Calculated properties

Compound; Symmetry; Method; Mean Bader basin volume (Ta) [Å³]; Mean Bader basin volume (W) [Å³]; Mean Bader basin volume (B) [Å³]
orthorhombic TaWB3; #63; r2SCAN; 11.0; 13.0; 8.0